First-principles data

We ran DFT-r2SCAN on hexagonal Ti2Fe3Zn (P63/mmc, No. 194) and found that its optical absorption per unit volume of a small spherical particle in water between 400 and 700 nm is 13 μm²/μm³ and its optical absorption per unit volume of a small spherical particle in water between 700 and 1350 nm is 4.2 μm²/μm³.
We ran DFT-r2SCAN on YScPd2Al4 (Amm2) and found that its optical absorption per unit volume of a small spherical particle in water between 400 and 700 nm is 19 μm²/μm³ and its optical absorption per unit volume of a small spherical particle in water between 700 and 1350 nm is 5.3 μm²/μm³.
When Sr2CaZn2 (P4/mbm) is calculated with DFT-r2SCAN, the optical absorption per unit volume of a small spherical particle in water between 400 and 700 nm is 68 μm²/μm³ and the optical absorption per unit volume of a small spherical particle in water between 700 and 1350 nm is 4.8 μm²/μm³.
When tetragonal CaCoRuP2 (I-4m2, No. 119) is calculated with DFT-r2SCAN, the optical absorption per unit volume of a small spherical particle in water between 400 and 700 nm is 20 μm²/μm³ and the optical absorption per unit volume of a small spherical particle in water between 700 and 1350 nm is 6.9 μm²/μm³.
We ran DFT-r2SCAN on monoclinic Ag6GaAl5 (C2/m, No. 12) and found that its optical absorption per unit volume of a small spherical particle in water between 400 and 700 nm is 10 μm²/μm³ and its optical absorption per unit volume of a small spherical particle in water between 700 and 1350 nm is 2.9 μm²/μm³.
We ran DFT-r2SCAN on monoclinic ordered W0.5Mo0.5 (Cm, No. 8) and found that its optical absorption per unit volume of a small spherical particle in water between 400 and 700 nm is 9.4 μm²/μm³ and its optical absorption per unit volume of a small spherical particle in water between 700 and 1350 nm is 5.1 μm²/μm³.
We ran DFT-r2SCAN on monoclinic ordered W0.5Mo0.5Ni (Pm, No. 6) and found that its optical absorption per unit volume of a small spherical particle in water between 400 and 700 nm is 9.3 μm²/μm³ and its optical absorption per unit volume of a small spherical particle in water between 700 and 1350 nm is 3.7 μm²/μm³.
We ran DFT-r2SCAN on trigonal Pt3Ag2Au (P-3m1, No. 164) and found that its optical absorption per unit volume of a small spherical particle in water between 400 and 700 nm is 20 μm²/μm³ and its optical absorption per unit volume of a small spherical particle in water between 700 and 1350 nm is 4.0 μm²/μm³.
When trigonal CaAl2Sn2 (P-3m1, No. 164) is calculated with DFT-r2SCAN, the optical absorption per unit volume of a small spherical particle in water between 400 and 700 nm is 6.3 μm²/μm³ and the optical absorption per unit volume of a small spherical particle in water between 700 and 1350 nm is 1.1 μm²/μm³.
We ran DFT-r2SCAN on tetragonal CaMg2In9 (P4/mmm, No. 123) and found that its optical absorption per unit volume of a small spherical particle in water between 400 and 700 nm is 6.3 μm²/μm³ and its optical absorption per unit volume of a small spherical particle in water between 700 and 1350 nm is 1.2 μm²/μm³.
When orthorhombic Sr3Pd4Sb4 (Immm, No. 71) is calculated with r2SCAN+rVV10, the optical absorption per unit volume of a small spherical particle in water between 400 and 700 nm is 22 μm²/μm³ and the optical absorption per unit volume of a small spherical particle in water between 700 and 1350 nm is 11 μm²/μm³.
We ran DFT-r2SCAN on tetragonal CrCuAu6 (P4/mmm, No. 123) and found that its optical absorption per unit volume of a small spherical particle in water between 400 and 700 nm is 24 μm²/μm³ and its optical absorption per unit volume of a small spherical particle in water between 700 and 1350 nm is 3.1 μm²/μm³.
We ran DFT-r2SCAN on orthorhombic Y2Zn2Al (Immm, No. 71) and found that its optical absorption per unit volume of a small spherical particle in water between 400 and 700 nm is 24 μm²/μm³ and its optical absorption per unit volume of a small spherical particle in water between 700 and 1350 nm is 5.2 μm²/μm³.
When tetragonal CePd2P2 (I4/mmm, No. 139) is calculated with DFT-r2SCAN, the optical absorption per unit volume of a small spherical particle in water between 400 and 700 nm is 17 μm²/μm³ and the optical absorption per unit volume of a small spherical particle in water between 700 and 1350 nm is 6.0 μm²/μm³.
We ran DFT-r2SCAN on Sc4Zr5 (I4/mmm) and found that its optical absorption per unit volume of a small spherical particle in water between 400 and 700 nm is 18 μm²/μm³ and its optical absorption per unit volume of a small spherical particle in water between 700 and 1350 nm is 5.1 μm²/μm³.
When tetragonal BaIn2Bi (P4/mmm, No. 123) is calculated with r2SCAN+rVV10, the optical absorption per unit volume of a small spherical particle in water between 400 and 700 nm is 18 μm²/μm³ and the optical absorption per unit volume of a small spherical particle in water between 700 and 1350 nm is 3.6 μm²/μm³.
We ran DFT-r2SCAN on FeCo2Ni (P4/mmm) and found that its optical absorption per unit volume of a small spherical particle in water between 400 and 700 nm is 14 μm²/μm³ and its optical absorption per unit volume of a small spherical particle in water between 700 and 1350 nm is 4.8 μm²/μm³.
We ran DFT-r2SCAN on cubic Cr23C6 (Fm-3m, No. 225) and found that its optical absorption per unit volume of a small spherical particle in water between 400 and 700 nm is 8.7 μm²/μm³ and its optical absorption per unit volume of a small spherical particle in water between 700 and 1350 nm is 3.3 μm²/μm³.
When tetragonal Mg2In5 (I4/mmm, No. 139) is calculated with DFT-r2SCAN, the optical absorption per unit volume of a small spherical particle in water between 400 and 700 nm is 7.0 μm²/μm³ and the optical absorption per unit volume of a small spherical particle in water between 700 and 1350 nm is 2.4 μm²/μm³.
When rhombohedral MgHfZn17 (R3m, No. 160) is calculated with DFT-r2SCAN, the optical absorption per unit volume of a small spherical particle in water between 400 and 700 nm is 7.9 μm²/μm³ and the optical absorption per unit volume of a small spherical particle in water between 700 and 1350 nm is 3.2 μm²/μm³.
We ran DFT-r2SCAN on tetragonal Rh2IrAl3 (P4/mmm, No. 123) and found that its optical absorption per unit volume of a small spherical particle in water between 400 and 700 nm is 17 μm²/μm³ and its optical absorption per unit volume of a small spherical particle in water between 700 and 1350 nm is 7.1 μm²/μm³.
When LaZn4Si3 (P4/mmm) is calculated with DFT-r2SCAN, the optical absorption per unit volume of a small spherical particle in water between 400 and 700 nm is 12 μm²/μm³ and the optical absorption per unit volume of a small spherical particle in water between 700 and 1350 nm is 2.7 μm²/μm³.
When orthorhombic RhPt3B (Immm, No. 71) is calculated with DFT-r2SCAN, the optical absorption per unit volume of a small spherical particle in water between 400 and 700 nm is 20 μm²/μm³ and the optical absorption per unit volume of a small spherical particle in water between 700 and 1350 nm is 3.2 μm²/μm³.
When rhombohedral Ba2Ag6ZnGa (R-3m, No. 166) is calculated with DFT-r2SCAN, the optical absorption per unit volume of a small spherical particle in water between 400 and 700 nm is 32 μm²/μm³ and the optical absorption per unit volume of a small spherical particle in water between 700 and 1350 nm is 6.2 μm²/μm³.
We ran DFT-r2SCAN on trigonal La2Au4SnBi (P-3m1, No. 164) and found that its optical absorption per unit volume of a small spherical particle in water between 400 and 700 nm is 16 μm²/μm³ and its optical absorption per unit volume of a small spherical particle in water between 700 and 1350 nm is 6.0 μm²/μm³.
We ran DFT-r2SCAN on MgNi2Cu3 (P6/mmm) and found that its optical absorption per unit volume of a small spherical particle in water between 400 and 700 nm is 18 μm²/μm³ and its optical absorption per unit volume of a small spherical particle in water between 700 and 1350 nm is 5.8 μm²/μm³.
We ran DFT-r2SCAN on tetragonal YMg2Si2 (P4/mmm, No. 123) and found that its optical absorption per unit volume of a small spherical particle in water between 400 and 700 nm is 13 μm²/μm³ and its optical absorption per unit volume of a small spherical particle in water between 700 and 1350 nm is 7.3 μm²/μm³.
We ran DFT-r2SCAN on orthorhombic CaSc2Pd4Ge4 (Immm, No. 71) and found that its optical absorption per unit volume of a small spherical particle in water between 400 and 700 nm is 13 μm²/μm³ and its optical absorption per unit volume of a small spherical particle in water between 700 and 1350 nm is 5.1 μm²/μm³.
When tetragonal NbRhPt2 (P4/mmm, No. 123) is calculated with DFT-r2SCAN, the optical absorption per unit volume of a small spherical particle in water between 400 and 700 nm is 6.2 μm²/μm³ and the optical absorption per unit volume of a small spherical particle in water between 700 and 1350 nm is 2.6 μm²/μm³.
We ran r2SCAN+rVV10 on NiAs-type ScTe (P63/mmc, No. 194) and found that its optical absorption per unit volume of a small spherical particle in water between 400 and 700 nm is 18 μm²/μm³ and its optical absorption per unit volume of a small spherical particle in water between 700 and 1350 nm is 12 μm²/μm³.
When monoclinic CaLa2Ni4Al2 (C2/m, No. 12) is calculated with DFT-r2SCAN, the optical absorption per unit volume of a small spherical particle in water between 400 and 700 nm is 18 μm²/μm³ and the optical absorption per unit volume of a small spherical particle in water between 700 and 1350 nm is 5.6 μm²/μm³.
When hexagonal ThAl3 (P63/mmc, No. 194) is calculated with DFT-r2SCAN, the optical absorption per unit volume of a small spherical particle in water between 400 and 700 nm is 12 μm²/μm³ and the optical absorption per unit volume of a small spherical particle in water between 700 and 1350 nm is 3.2 μm²/μm³.